First-principles data

Q: What does r²SCAN give for YbAgAs (P-62m)?
A: The mean atomic volume is 20.9 Å³/atom.

Task: estimate the r2SCAN+D4 result for Li3HS (Pm-3m).
Answer: computed band gap 4.99 eV

Q: What does GLLB-SC give for SrCl2 (Pnnm)?
A: The computed Eg^dir is 9.838 eV.
Measurements on SrCl2 (Fm-3m) find a band gap of 7.5 eV.

Task: estimate the r2SCAN+rVV10 result for ordered K0.5Na0.5Cl (R-3m).
Answer: ΔEf -2.20 eV per atom

Task: estimate the PBE+D3 result for a neutral missing carbon atom in CSi3 (P-4m2) (32-atom cell).
Answer: near-Fermi-level density of states (DOS, window half-width ≈ 0.4 eV) 0.233 states/eV per atom

Task: estimate the r2SCAN+rVV10 result for LaTlTe2 (R-3m).
Answer: density ρ 6.65 g cm⁻³, decomposition energy (negative if stable) -2 meV atom⁻¹ and cohesive energy Ec 4.22 eV per atom

Q: What does r²SCAN give for ZrCo2CuB2 (Cmmm)?
A: The density ρ is 7.73 g cm⁻³, the decomposition energy (negative if stable) is 242 meV atom⁻¹, the cohesive energy Ec is 5.53 eV per atom and the density of states at the Fermi level is 0.51 per eV per atom.

Task: estimate the r²SCAN result for L12 In3Tm (remark: 4f moments left out).
Answer: net magnetic moment μ 0.00 μ_B/atom

Q: What does r2SCAN+rVV10 give for Ga4Ba5Se10 (Fmm2)?
A: The density ρ is 5.42 g cm⁻³, the decomposition energy (negative if stable) is 2 meV atom⁻¹ and the cohesive energy Ec is 4.28 eV per atom.

Task: estimate the r²SCAN result for Rb2BaO4 (Ibam).
Answer: mean atomic volume 19.9 Å³/atom

Q: What does PBEsol give for NiFeP2 (P21/m)?
A: The net magnetic moment μ is 0.00 μ_B/atom.

Task: estimate the r²SCAN result for Al3AgCo (P3m1) (on the lattice of CoCuAl3).
Answer: near-Fermi-level density of states (DOS, window half-width ≈ 0.2 eV) 0.227 states/eV per atom, ħω_p (directional average) 4.885 eV, ħω_p,ab 5.307 eV, c-axis unscreened plasma energy 3.906 eV, (ρλ)_avg over directions 15.61 10⁻¹⁶ Ω m² and ρ0λ within the basal plane 13.13 10⁻¹⁶ Ω m²

Q: What does r2SCAN+rVV10 give for NaLaS2 (I41/amd)?
A: The computed minimum vertical gap between the valence and conduction bands is 2.77 eV.

Q: What does HSE06 give for ordered Mg0.75Zn0.25O (Pm-3m)?
A: The computed largest energy gap near the Fermi level is 4.132 eV and the computed E_LUMO − E_HOMO is 4.132 eV.

Q: What does r²SCAN give for VIrPt2 (P4/mmm)?
A: The net magnetic moment μ is 0.23 μ_B/atom.

Task: estimate the r²SCAN result for NiV5Ge2 (I4/mcm).
Answer: mean atomic volume 13.4 Å³/atom

Q: What does PBEsol give for rock-salt TaC (Fm-3m)?
A: The bulk modulus K is 346 GPa.
Experiment gives it a bulk modulus of 330 GPa.

Q: What does HSE06+D3 give for VNbO4 (I41md)?
A: The maximum atomic magnetic moment μ_max is 1.51 Bohr magnetons and the spontaneous magnetization is 0.36 T.

Task: estimate the PET-OMAD-S (machine-learned potential) result for MoSi2-type Hf2Cu (I4/mmm).
Answer: ΔEf -0.16 eV per atom

Task: estimate the r²SCAN result for Ni3Rb2Se4 (Fddd).
Answer: density ρ 4.90 g cm⁻³, decomposition energy (negative if stable) -53 meV atom⁻¹ and cohesive energy Ec 3.60 eV per atom

Q: What does PET-OMat-S (machine-learned potential) give for tetragonal YC2 (-1% uniaxial strain along [001])?
A: The lowest zone-center optical phonon frequency (negative if imaginary) is 314.0 cm^-1.

Task: estimate the r²SCAN result for t-ZrO2.
Answer: energy released on reaction with ice 0.00 eV per molecule

Task: estimate the PBEsol result for rock-salt CaSe (Fm-3m).
Answer: mean phonon thermal conductivity κph at a temperature of 300 K 15.16 W/(m·K) and average κL at room temperature (isotopically pure) 16.52 W/(m·K)

Q: What does r2SCAN+rVV10 give for Ta4In7F24 (P-1) (wavelength: 633, thickness: 10)?
A: The absolute reflectance anisotropy between polarizations at 633 nm is 54 points.